Simulation summary

[r2SCAN+D3(BJ)] TiSn4S9Se in No. 8: formation enthalpy = -0.74 eV atom⁻¹
[r2SCAN+rVV10] PtOF2 in No. 36: formation enthalpy = -1.16 eV atom⁻¹
[r2SCAN] ScCuZn in No. 189: formation enthalpy = -0.34 eV atom⁻¹
[PBEsol] In4N3P in No. 6: formation enthalpy = 0.06 eV atom⁻¹
[r2SCAN] Y12Si5S28 in No. 1: formation enthalpy = -1.85 eV atom⁻¹
[r2SCAN+SOC] AgGa4AlSe8 in No. 111: formation enthalpy = -0.70 eV atom⁻¹
[HSE06] AgAlGeTe4 in No. 82: formation enthalpy = -0.32 eV atom⁻¹
[HSE06] AuSn2 in No. 166 (remark: doubtful): formation enthalpy = -0.05 eV atom⁻¹; vs experiment: AuSn2 (ε, orthorhombic, Pbca): formation enthalpy = -42.5 kJ/mol
[BLYP] TiMoIr3Co3 in No. 115: formation enthalpy = -0.34 eV atom⁻¹
[r2SCAN] Cu4MnTe4 in No. 121: formation enthalpy = -0.18 eV atom⁻¹
[r2SCAN] ZnAl2TiN4 in No. 7: formation enthalpy = -1.33 eV atom⁻¹
[r2SCAN+U] YCuMnO4 in P2/m: formation enthalpy = -2.36 eV atom⁻¹
[r2SCAN] P2Te3O11 in No. 14: formation enthalpy = -1.62 eV atom⁻¹; vs experiment: formation enthalpy = -2594.4 kJ/mol (298 K)
[r2SCAN+rVV10] Zr2GeAs3 in No. 115: formation enthalpy = -0.93 eV atom⁻¹
[r2SCAN] LiScF4 (lithium scandium tetrafluoride) in No. 60: formation enthalpy = -3.90 eV atom⁻¹
[r2SCAN] Ba8Bi7NiO24 in No. 148: formation enthalpy = -1.97 eV atom⁻¹
[optB88-vdW] MgZrCo in No. 63: formation enthalpy = -0.25 eV atom⁻¹
[mBEEF] Cu2SnS2Te in No. 44 (remark: doubtful: it includes the strain energy of another functional's geometry): formation enthalpy = -0.26 eV atom⁻¹
[r2SCAN] Li3SF in No. 221: formation enthalpy = -2.09 eV atom⁻¹
[HSE06] Ta2V3Cu in R-3m: formation enthalpy = 0.01 eV atom⁻¹
[r2SCAN] MnPt6Al in No. 123: formation enthalpy = -0.61 eV atom⁻¹
[r2SCAN] AgAuAl2O4 in R-3m: formation enthalpy = -2.13 eV atom⁻¹
[vdW-DF2] Rh2Ni in P-3m1 (remark: doubtful: it includes the strain energy of another functional's geometry): formation enthalpy = 0.21 eV atom⁻¹
[r2SCAN] Ni5Cu2Zn2 in No. 2: formation enthalpy = -0.05 eV atom⁻¹